DFT results

With PBE0, we obtain for Er2O12W3 [Ia-3d, no. 230] (remark: 4f moments left out) a magnetic moment of 0.00 μB/formula unit.
With WC, we obtain for VPb2 [P6222] (remark: another spin order may be lower) a magnetic moment per formula unit of 1.46 μB.
Calculations on CoPtW6 [P4/mmm, no. 123] with DFT-PBE yield a net moment of 0.31 μB/formula unit.
With DFT-r2SCAN, we obtain for BaLaOs2SSnZr3 [P4/nmm, no. 129] (remark: the magnetic order is undecided) a total magnetic moment of 0.88 μB per formula unit.
Calculations on AlC4Ti6 [Cmcm, no. 63] with DFT-r2SCAN yield a total magnetic moment per formula unit of 0.00 μB.
Calculations on AuCa4Sb2 [I-42d, no. 122] with DFT-r2SCAN yield a net moment per formula unit of 0.00 μB.
With TM, we obtain for Ni2FeAl [Fm-3m] a magnetic moment of 3.37 μB/formula unit.
With r2SCAN+rVV10, we obtain for Hg2Te5Zn3 [Cmc21, no. 36] a net moment of 0.00 μB/formula unit.
Calculations on CuInTm2 [Fm-3m, no. 225] with DFT-r2SCAN (remark: 4f moments left out) yield a magnetic moment of 0.00 μB/formula unit.
Calculations on Co2Pd [I4/mmm, no. 139] with r2SCAN+rVV10 yield a magnetic moment per formula unit of 4.15 μB.
With DFT-PBE, we obtain for BaGd2O5Pd [P4/mbm, no. 127] a magnetic moment of 0.00 μB per formula unit.
With DFT-r2SCAN, we obtain for HfO8Sn3 [Pmn21, no. 31] a total magnetic moment of 0.00 μB per formula unit.
Calculations on YHfGe2N5 [Cmcm] with DFT-r2SCAN yield a magnetic moment of 0.00 μB per formula unit.
Calculations on NNi8 [Fm-3m, no. 225] with DFT-r2SCAN yield a magnetic moment of 3.48 μB per formula unit.
Calculations on LaNi2Sn2 [P4/nmm, no. 129] with DFT-PBE yield a total magnetic moment per formula unit of 0.00 μB.
Calculations on NiTi2S4 [P2/m] with DFT-r2SCAN yield a net moment per formula unit of 0.27 μB.
Calculations on InScThTl5 [Immm, no. 71] with r2SCAN+rVV10 yield a magnetic moment of 0.00 μB/formula unit.
Calculations on LiCl [P63mc] with DFT-r2SCAN yield a total magnetic moment per formula unit of 0.00 μB.
Calculations on TlCdI3 (thallium cadmium triiodide) [Cmcm, no. 63] with r2SCAN+rVV10 yield a magnetic moment of 0.00 μB per formula unit.
Calculations on H5O2Cl [P2/m] with optB86b-vdW yield a net moment per formula unit of 0.00 μB.
With DFT-r2SCAN, we obtain for HfO6Pd2 [P-31m, no. 162] a total magnetic moment of 0.00 μB/formula unit.
Calculations on CsMg4P3 [P4/mmm] with DFT-r2SCAN yield a magnetic moment of 0.00 μB/formula unit.
With r2SCAN+rVV10, we obtain for Ag2CdGeSe2Te2 [C2, no. 5] a total spin moment of 0.00 μB per formula unit.
With r2SCANh, we obtain for AgSbTeO6 [P-31c] a total magnetic moment of 0.00 μB per formula unit.